DFT results

| compound | space group | system | functional | remark | result |
|---|---|---|---|---|---|
| monoclinic ZrO2 | P21/c | F on O's site next to N on O's site | DFT (r2SCAN) | F_O–N_O(+5) may not be converged | association energy (isolated defects minus complex) for (F_O–N_O)⁵⁺ formed from F_O⁺ + N_O⁴⁺ -0.53 eV |
| Rh₃InSnSe₂ | #166 | - | DFT (r2SCAN) | - | volume 18.8 Å³ per atom |
| CaCo4O8 | C2/m | - | r2SCAN+U | - | bulk modulus K 106 GPa |
| Ba₄Zn₃Ga₅ | #187 | - | DFT (r2SCAN) | - | Ba 5d contribution to N(E_F) in states per eV per Ba atom 0.49; Zn 3d contribution to N(E_F) in states per eV per Zn atom 0.013; Ga 4s contribution to N(E_F) in states per eV per Ga atom 0.019; Ga 4p contribution to N(E_F) in states per eV per Ga atom 0.71 |
| Sr₂Pd₃Ga₅ | #72 | - | DFT (r2SCAN) | - | volume-normalized absorption cross section of a small nanosphere in water (400–700 nm) 28 μm²/μm³; volume-normalized absorption cross section of a small nanosphere in water (700–1350 nm) 4.1 μm²/μm³ |
| Ta2SnSe4 | Imm2 | - | DFT (PBEsol) | - | Debye temperature derived from elastic moduli 237.4 K |
| CrCo₅ | #38 | - | DFT (r2SCAN) | - | electron occupation of the 3d subshell per chromium atom 5.1; normalized first moment of the occupied Cr 3d projected density of states about E_F -2.58 eV; electron occupation of the 3d subshell per cobalt atom 7.8; normalized first moment of the occupied Co 3d projected density of states about E_F -2.67 eV |
| CaAl2Si2-type BaCd₂As₂ | - | Cd interstitial (Cdᵢ) | r2SCAN+rVV10 with HSE06 band edges | further charges may be stable | number of singly occupied orbitals in the +2 charge state 0.00; number of singly occupied orbitals in the +1 charge state 1; number of singly occupied orbitals in the 0 charge state 0.00 |
| Sr₃Zn₂Ga₄ | #12 | - | DFT (r2SCAN) | - | density of states at the Fermi energy 0.60 per eV per atom |
| Zr6PtO | P-1 | - | DFT (r2SCAN) | - | reflectance at 450 nm 53 %; reflectance at 550 nm 56 %; reflectance at 633 nm 56 %; reflectance at 650 nm 57 % |
| ThSiTe | #139 | - | r2SCAN+rVV10 | - | V_zz at the Th nucleus 10.9 ×10²¹ V/m²; (V_xx − V_yy)/V_zz at the Th site 0.00; abs(C_Q) for Th 823 MHz; max. NQR freq. (Th) 247 MHz; V_zz at the Si nucleus -8.50 ×10²¹ V/m²; (V_xx − V_yy)/V_zz at the Si site 0.67 |
| PtSnO₄ | #10 | - | DFT (r2SCAN) | - | m*_h,b 1.5 m₀; effective mass of holes at an angle of 6° to [101] 1.8 m₀; effective mass of holes at an angle of 7° to [101̄] 2.5 m₀ |
| Rb2Sc2F4Br3Cl | I4mm | -3% biaxial strain in the (001) plane | DFT (PBEsol) | without LO-TO splitting | top zone-centre optical mode 654 cm^-1 |
| Co7In | Fm-3m | - | DFT (PBEsol) | - | single-crystal elastic constant C44 114.2 GPa; largest single-site spin moment (m_max) 1.683 μB; ν_VRH 0.330; longitudinal wave velocity of the polycrystalline aggregate 5.584 km s⁻¹; transverse sound velocity v_t of the polycrystalline aggregate 2.814 km s⁻¹; Debye temperature derived from elastic moduli 416.1 K |
| PdBrCl | P21/c | - | hybrid DFT (HSE06) | - | calculated E_g (direct) 2.34 eV; calculated E_g^SOC 2.23 eV |
| BaCrPO₆ | #149 | - | PBE0 | - | largest single-site spin moment (m_max) 0.997 μB |
| chalcopyrite CuGaTe2 | I-42d | - | r2SCAN+rVV10 | - | volume 26.9 Å³ per atom |
| InAlS3 | R3m | +1.5% biaxial strain in the (0001) plane | DFT (LDA) | - | E_strain 3.662 meV/atom; mean in-plane stress σ_∥ (positive = tensile) 1.872 GPa |
| ScAl₃O₆ | #146 | - | hybrid DFT (HSE06) | - | calculated E_g (direct) 7.21 eV |
| AlNbO₄(001) grown on tetragonal PbTiO₃(100) | - | - | r2SCAN+rVV10 with HSE06 band edges | - | ΔE_v (film relative to the substrate) -1.31 eV; ΔE_c (film relative to the substrate) 0.95 eV |
| TbNiBC | #129 | - | DFT (r2SCAN) | - | volume 12.1 Å³ per atom |
| Mg₂ZnSi | #38 | - | DFT (r2SCAN) | - | calculated density 3.152 g/cm3; ⟨d_NN⟩ 2.567 Å; lattice parameter along the a axis 3.985 Å; b-axis length 3.929 Å; cell parameter along the c axis 9.559 Å; average Zn-site bond length (9 nearest neighbors) 2.753 Å |
| Hf₅C₂ | #166 | - | DFT (r2SCAN) | - | volume 16.9 Å³ per atom |
| Pd5AgP | P4/mmm | - | DFT (r2SCAN) | - | width of the photon-energy interval showing hyperbolic behaviour 0.00 eV; CIELAB chroma C*_ab 3; L* colour parameter 79; a* 1; b* color value (+ yellow, − blue) 3; minimum plasma energy over polarizations 4.83 eV |
| BiTeCl | #186 | CB electrons | HSE06 + spin-orbit coupling | - | Seebeck coefficient (1e+18 cm⁻³ doping, 900 K) -452 μV K⁻¹; Seebeck coefficient (1e+19 cm⁻³ doping, 900 K) -296 μV K⁻¹; Seebeck coefficient (1e+20 cm⁻³ doping, 900 K) -134 μV K⁻¹ |
| Zr₈CuNiGa₂ | #89 | - | WC | - | DOS within ~0.4 eV of E_F 1.272 states/eV per atom |
| Hf₄Mn₂Fe₅Co | #12 | - | hybrid DFT (HSE06) | - | calculated band gap 0.00 eV |
| NaAlSi | #129 | - | DFT (PBEsol) | - | formation energy -0.10 eV per atom |
| Na₁₁AgBiNb₃O₁₆ | #8 | neutral O-site vacancy (V_O) | r2SCANh | - | ΔM_tot per vacancy 0.00 μB |
| AuSn₃Se₂ | #139 | - | r2SCAN+rVV10 | - | shear modulus 26.2 GPa; Young's modulus (Y) 69.1 GPa; Poisson's ratio (μ) 0.32; calculated density 7.97 g/cm3; bulk modulus 64.0 GPa; universal anisotropy factor A_U 3.1 |
| Sc4ZnGaO | Cmcm | - | DFT (r2SCAN) | - | L* 76; colour parameter a* 2; b* value 2; C* (CIELAB color) 3 |
| Y₁₀PtIn₃ | #194 | - | DFT (r2SCAN) | - | electron occupation of the 5p subshell per indium atom 2.6; normalized first moment of the occupied In 5p projected density of states about E_F -1.84 eV |